Calculated properties

rock-salt SrPo | PET-MAD-S 1.6 (machine-learned potential) | conventional cell volume (Z = 4) 316.9 Å³